Calculated properties

At the SevenNet-0 (machine-learned potential) level, PtCoGeSi (Pm) shows a cell volume of 112.5 Å³ and a number of formula units Z of 2.
According to GFN1-xTB (tight binding), InGa2As3 (P63mc) has a volume of the unit cell of 294.1 Å³, a number of formula units Z of 2 and a volume per atom of 24.51 Å³.
At the SG4 level, Sr2Ir3Rh (R-3m) shows a unit cell volume (hexagonal axes) of 334.6 Å³ and a number of atoms in the cell of 18.
According to DFT (PBE), FeCo (Cmmm) has a unit-cell volume of 45.64 Å³, a number of formula units Z of 2 and a volume per atom of 11.41 Å³.
According to r2SCAN+D4, Zr5Pb3 (P63/mcm) has a unit cell volume (Z = 2) of 375.7 Å³.
At the r2SCAN meta-GGA level, Zr3Co2Pd2Sn3 (I-4m2) shows a unit cell volume of 381.8 Å³ and a number of formula units Z of 2.
According to r2SCAN+rVV10, La3ScSb4 (P2/c) has a unit-cell volume of 518.9 Å³ and a number of formula units Z of 2.
At the r2SCAN meta-GGA level, Be3(AsO4)2·2H2O (C2/c) shows a cell volume (Z = 4) of 750.1 Å³.
At the r2SCAN+U+rVV10 level, Tl2MnBr5 (Cm) shows a volume of the unit cell of 524.0 Å³, a number of atoms in the cell of 16 and a volume per atom of 32.75 Å³.
According to r2SCAN+rVV10, Ba3PbTe4 (Pmmm) has a unit-cell volume (Z = 1) of 328.1 Å³.
According to r2SCAN meta-GGA, Cr2Ta2C3 (C2/m) has a cell volume (14 atoms) of 151.4 Å³.
At the r2SCAN meta-GGA level, Hg4ZnS4Se (R3m) shows a cell volume (hexagonal axes) of 763.1 Å³ and a number of atoms in the cell of 30.
According to MACE-MPA-0 (machine-learned potential), BaSrHf2O6 (Fm-3m) has a unit cell volume of 581.5 Å³ and a number of formula units Z of 4.
At the PET-OMat-S (machine-learned potential) level, Ga5In3N8 (P3m1) shows a volume of the unit cell of 213.6 Å³, a number of atoms in the cell of 16 and a volume per atom of 13.35 Å³.
At the DFT (PBEsol) level, Hf6CN2 (P-31m) shows a unit cell volume of 139.0 Å³ and a number of atoms in the cell of 9.
According to r2SCAN meta-GGA, MgGaRhO4 (P4122) has a cell volume of 300.7 Å³ and a number of formula units Z of 4.